Compound & Space group & System & Functional & Remark & Result & lab value \\
\hline
Tl2V5O13 & No. 107 & - & r2SCAN+U & - & formation energy -2.17 eV atom⁻¹ & - \\
GaH2(BH4) & No. 15 & electrons as charge carriers & r2SCAN + spin-orbit coupling & - & max. power factor/τ (T = 300 K) 9.6 ×10¹⁰ W/(m K² s); max. power factor/τ (T = 600 K) 23 ×10¹⁰ W/(m K² s); max. power factor/τ (T = 900 K) 29 ×10¹⁰ W/(m K² s) & - \\
tetragonal scheelite BiVO4 & - & - & HSE06 & - & cell length a 5.115 Å; c lattice constant 11.63 Å; ρ 7.073 g cm⁻³; mean nearest-neighbour distance 1.833 Å & a = 5.147, c = 11.722 Å (tetragonal scheelite type); BiVO4 (pucherite, Pbcn): density 6.57 g/cm³ \\
Sr2PtCu & No. 11 & - & r²SCAN & - & elastic modulus c44 26.4 GPa; elastic modulus c55 21.4 GPa; elastic modulus c66 26.3 GPa; elastic modulus c15 6.0 GPa; elastic modulus c25 -1.3 GPa; elastic modulus c35 -3.6 GPa & - \\
CrFeB2 & Pmc21 & - & r²SCAN & - & V/N 8.3 Å³/atom & - \\
Mg4HfN4 & No. 2 & - & r²SCAN & - & shear modulus G 62 GPa; Young's modulus (Y) 157 GPa & - \\
Hf6GaAl & No. 187 & - & MACE-MPA-0 (machine-learned potential) & without LO-TO splitting & maximum zone-center phonon frequency (no LO-TO splitting) 219 1/cm & - \\
ThSbSe & P4/nmm & - & r2SCAN+rVV10 & - & V/N 26.6 Å³/atom & - \\
Sc6Bi2SbS3 & No. 12 & uniaxial strain ∥ [010]: -0.8% & HSE06 & - & theoretical E_g 0.00 eV & - \\
BaMgS2 & No. 59 & mobile holes (h⁺) & HSE06 + spin-orbit coupling & - & Seebeck coefficient at 900 K and a carrier concentration of 1e+18 cm⁻³ 781 μV/K; Seebeck coefficient at 900 K and a carrier concentration of 1e+19 cm⁻³ 583 μV/K; Seebeck coefficient at 900 K and a carrier concentration of 1e+20 cm⁻³ 389 μV/K; Seebeck coefficient at 900 K and a carrier concentration of 1e+21 cm⁻³ 214 μV/K & - \\
RbGe3As3 & No. 62 & Te incorporated on the As sublattice (Te_As), Wyck. 4c, x/a = 0.12, y/b = 0.25, z/c = 0.42 & HSE06 & - & transition level (+/-) above E_v 0.95 eV; transition level (+/-) below E_c 0.27 eV & - \\
(310)-oriented NiCoCr4S8 surface & No. 216 & terminated by a half layer of Cr2S4, with 2 S beneath & r²SCAN & - & work function Φ 5.51 eV & - \\